Computed values

Q: What does r2SCAN+rVV10 give for a film of γ-Sr2GeSe4(010) on K2NiF4-type Ba2ZrS4(001)?
A: The work of separation is 0.450 J/m², the shortest distance across is 2.75 Å and the interface dipole is -0.192 eV.